Crystal & Space group & Theory & Result & observed \\
\hline
orthorhombic Ag2 Ge1 Mn1 Te4 & Pmn21 & r2SCAN+rVV10 & hole effective mass along the a axis 0.28 m_e; mh* along c 1.8 m_e; hole effective mass along the b axis 2.3 m_e & - \\
tetragonal Al2 C1 O1 & I-42d & r2SCAN & effective hole mass parallel to the ab plane 1.8 m_e; mh* along c 1.1 m_e & - \\
tetragonal In1 P1 & P42/mnm & r2SCAN+rVV10 & effective hole mass parallel to the ab plane 0.62 m_e; mh* along c 0.98 m_e & In1 P1 (F-43m): hole mass = 0.6 m_e (300 K); In1 P1 (sphalerite, F-43m): hole mass = 0.4 m_e \\
monoclinic Ag1 La1 O12 P4 & P21/c & r2SCAN & mh* along c 43 m_e & - \\
orthorhombic Ca4 N2 Se1 & Cmcm & r2SCAN & hole effective mass along the a axis 0.64 m_e; hole effective mass along the b axis 3.9 m_e; mh* along c 5.2 m_e & - \\
monoclinic B1 P2 Rb3 & C2/c & r2SCAN+rVV10 & hole band mass in a direction inclined at 10° to [100] 2.1 m_e; valence-band hole effective mass at an angle of 10° to the reciprocal axis c* 2.5 m_e; hole effective mass along the b axis 4.0 m_e & - \\
KCo3Fe(PO4)3 & Pnnm & r2SCAN+U & mh* along c 33 m_e & - \\
hexagonal Ge1 Li1 N1 & P63mc & r2SCAN+rVV10 & effective hole mass parallel to the ab plane 2.7 m_e; mh* along c 0.40 m_e & - \\
monoclinic Ba4 Co3 Gd1 O12 & Cm & r2SCAN+U & hole effective mass along the b axis 1.6 m_e & - \\
Sr3La4O9 & Cc & r2SCAN & hole effective mass along the b axis 1.5 m_e; valence-band hole effective mass at an angle of 6° to the reciprocal axis c* 12 m_e; hole band mass in a direction inclined at 6° to [100] 25 m_e & - \\
tetragonal Cd2 S4 Si1 & I-42m & r2SCAN+rVV10 & effective hole mass parallel to the ab plane 1.1 m_e; mh* along c 0.72 m_e & - \\
trigonal Br6 K1 Li1 Ru1 & P312 & r2SCAN+rVV10 & effective hole mass parallel to the ab plane 4.5 m_e; mh* along c 5.2 m_e & - \\
tetragonal La2 O2 Pt1 & I4/mmm & r2SCAN & effective hole mass parallel to the ab plane 0.35 m_e & - \\
monoclinic K2 Li1 Np1 S4 & P2/m & r2SCAN & hole effective mass along the b axis 1.1 m_e & - \\
rhombohedral I2 Pb2 Po1 & R-3m & r2SCAN+rVV10 & effective hole mass parallel to the ab plane 0.53 m_e; mh* along c 1.5 m_e & - \\
tetragonal Co2 O7 Sc2 & I41/a & r2SCAN+U & effective hole mass parallel to the ab plane 3.3 m_e; mh* along c 2.8 m_e & - \\
Li2VCl4 & Cmmm & r2SCAN+U & mh* along c 4.5 m_e; hole effective mass along the a axis 10 m_e; hole effective mass along the b axis 36 m_e & - \\
tetragonal Ca1 Sn4 Te5 & I4/mmm & r2SCAN+rVV10 & effective hole mass parallel to the ab plane 0.050 m_e; mh* along c 0.24 m_e & - \\
monoclinic F7 Na3 Nb1 & Cm & r2SCAN & hole effective mass along the b axis 25 m_e; hole band mass in a direction inclined at 8° to [100] 30 m_e & - \\
orthorhombic Na2 Ni1 S1 Se1 & Cmc21 & r2SCAN & hole effective mass along the a axis 1.9 m_e; hole effective mass along the b axis 3.6 m_e; mh* along c 4.2 m_e & - \\
monoclinic Cs1 Ge1 S4 Tb1 & P21 & r2SCAN+rVV10 & hole effective mass along the b axis 0.38 m_e; hole effective mass along the a axis 4.0 m_e & - \\
monoclinic Cl6 Cs1 Mn1 Sr1 & C2 & r2SCAN+U+rVV10 & hole effective mass mh* at 20° to the [10−1] axis 12 m_e; hole effective mass along the b axis 27 m_e & - \\
tetragonal Fr1 Na1 S1 & P4/nmm & r2SCAN+rVV10 & effective hole mass parallel to the ab plane 1.8 m_e; mh* along c 4.1 m_e & - \\
Ag3(AsO4)2 & P1 & r2SCAN & hole band mass in a direction inclined at 9° to [100] 2.7 m_e; hole band mass in a direction inclined at 8° to [001] 3.1 m_e; hole mass 11° off the (010) normal 7.4 m_e & - \\